Computed values

potassium gallium titanium oxide KGaTi$_2$O$_6$ in No. 15; r²SCAN; Ti 3d PDOS per atom integrated over occupied states: 2.0; normalized first moment of the occupied Ti 3d projected density of states about the VBM: -2.56 eV; O 2p PDOS per atom integrated over occupied states: 4.9; normalized first moment of the occupied O 2p projected density of states about the VBM: -1.79 eV